| Crystal | Space group | Case | Method | Result |
|---|---|---|---|---|
| Al10Si2O19 | Cmc21 | - | r2SCAN meta-GGA | ⟨q_Bader⟩(Al) 2.58 e; ⟨q_Bader⟩(Si) 3.32 e; ⟨q_Bader⟩(O) -1.71 e |
| MgHfZr intermetallic | P21/m | periodic 2/2 multilayer | r2SCAN meta-GGA | average bond length from Zr to its 12 closest atoms 3.184 angstrom; average bond length from Hf to its 12 closest atoms 3.173 angstrom |